Computed values

B1 AlN was studied in CHGNet 0.3.0 (machine-learned potential), where its cell volume V equals 67.17 Å³ and its number of formula units Z equals 4.
MoNbHf4C4N2 in C2 was studied in r2SCAN, where its unit cell volume equals 278.5 Å³ and its number of atoms in the cell equals 24.
YCuTe2O8 in P-1 was studied in PBEsol, where its cell volume V equals 147.6 Å³ and its number of formula units Z equals 1.
TlCsSe2 in I4/mcm was studied in WC, where its volume of the unit cell (Z = 4) equals 527.8 Å³.
Within r²SCAN+rVV10, CdCaTe2 in Pna2_1 is found to have a unit cell volume (Z = 4) of 483.4 Å³ and a volume per atom of 30.21 Å³.
Au3Cu5 in Cmmm was studied in r²SCAN+SOC, where its cell volume equals 220.0 Å³, its number of formula units Z equals 2 and its volume per atom equals 13.75 Å³.
SrAl2HfO6 in R32 was studied in PBEsol, where its conventional cell volume (hexagonal axes) equals 302.6 Å³ and its number of atoms in the cell equals 30.
CaMgSi in P4/nmm was studied in r2SCAN, where its unit-cell volume (Z = 2) equals 139.8 Å³.
GaSb was studied in PBEsol, where its unit cell volume equals 228.3 Å³, its number of atoms in the cell equals 8 and its volume per atom equals 28.53 Å³.
Within r2SCAN, Pt3Th in P6_3/mmc is found to have a conventional cell volume of 150.7 Å³ and a number of formula units Z of 2.
Within r2SCAN, Ir4YSr in F-43m is found to have a unit-cell volume of 441.3 Å³ and a number of atoms in the cell of 24.
Within r2SCAN, Tl3TiOF5 in P1 is found to have a volume of the unit cell of 183.0 Å³ and a number of formula units Z of 1.
Within PET-OMAD-S (machine-learned potential), KLiWO4 in I-4 is found to have a unit cell volume (Z = 2) of 264.9 Å³.
Within AM05, Sr4O3 in P-43m is found to have a unit cell volume (7 atoms) of 179.8 Å³ and a volume per atom of 25.68 Å³.
Within CHGNet 0.3.0 (machine-learned potential), Pd is found to have a unit cell volume (4 atoms) of 61.77 Å³.
Within r²SCAN+rVV10, AlNb2C MAX phase in P6_3/mmc is found to have a volume of the conventional unit cell (Z = 2) of 115.8 Å³.